| Crystal | Symmetry | System | Method | Result |
|---|---|---|---|---|
| ZrMgSi | P-6m2 | - | r²SCAN | product of resistivity and electron mean free path in the ab plane 39.10 10⁻¹⁶ Ω m²; ρ × λ parallel to the c axis 21.24 10⁻¹⁶ Ω m² |
| Ti2WCu | #123 | - | r²SCAN | product of resistivity and electron mean free path in the ab plane 7.740 10⁻¹⁶ Ω m²; ρ × λ parallel to the c axis 10.62 10⁻¹⁶ Ω m² |
| Ir2PdGa3 | P4/mmm | - | GGA-PBEsol | product of resistivity and electron mean free path in the ab plane 14.37 10⁻¹⁶ Ω m²; ρ × λ parallel to the c axis 11.04 10⁻¹⁶ Ω m²; Poisson's ratio (Hill) 0.366; longitudinal acoustic velocity (polycrystalline average) 4.577 km s⁻¹; vt (polycrystal) 2.105 km s⁻¹; elastic-constant Debye temperature TD 293.1 K |
| CuAg | #187 | - | r²SCAN | product of resistivity and electron mean free path in the ab plane 7.625 10⁻¹⁶ Ω m²; ρ × λ parallel to the c axis 8.481 10⁻¹⁶ Ω m² |
| SrAg2GaGe | #107 | - | GGA-PBEsol | product of resistivity and electron mean free path in the ab plane 16.62 10⁻¹⁶ Ω m²; ρ × λ parallel to the c axis 10.23 10⁻¹⁶ Ω m²; Poisson's ratio (Hill) 0.319; longitudinal acoustic velocity (polycrystalline average) 3.894 km s⁻¹; vt (polycrystal) 2.007 km s⁻¹; elastic-constant Debye temperature TD 242.6 K |
| ZrNbC2 | #166 | - | r²SCAN | product of resistivity and electron mean free path in the ab plane 11.31 10⁻¹⁶ Ω m²; ρ × λ parallel to the c axis 10.15 10⁻¹⁶ Ω m² |
| HfCuNi | #107 | on the lattice of HfPdNi | r2SCAN+rVV10 | product of resistivity and electron mean free path in the ab plane 13.30 10⁻¹⁶ Ω m²; ρ × λ parallel to the c axis 17.96 10⁻¹⁶ Ω m² |
| Ta2MoLi | #123 | on the lattice of Ta2MoZn | GGA-PBEsol | product of resistivity and electron mean free path in the ab plane 7.950 10⁻¹⁶ Ω m²; ρ × λ parallel to the c axis 9.976 10⁻¹⁶ Ω m² |
| BaCaLa2Ir | #123 | - | GGA-PBEsol | product of resistivity and electron mean free path in the ab plane 26.05 10⁻¹⁶ Ω m²; ρ × λ parallel to the c axis 19.52 10⁻¹⁶ Ω m²; Poisson's ratio (Hill) 0.296; longitudinal acoustic velocity (polycrystalline average) 3.316 km s⁻¹; vt (polycrystal) 1.786 km s⁻¹; elastic-constant Debye temperature TD 178.3 K |